Computed values

Crystal, Symmetry, Method, Unit cell volume [Å³], Number of formula units Z
lithium thallium fluoride (LiTl₄F₅), I4/m, PBEsol, 354.1, 2